First-principles data

BaWO2F4 (P2/c) by r2SCAN => electron m* (∥ c) 20 mₑ, effective mass of electrons normal to the (100) plane 28 mₑ, electron effective mass along [010] 43 mₑ
AlPSe4 (I222) by r2SCAN+rVV10 => electron m* (∥ c) 0.55 mₑ, electron effective mass along [010] 0.76 mₑ, me*[100] 1.1 mₑ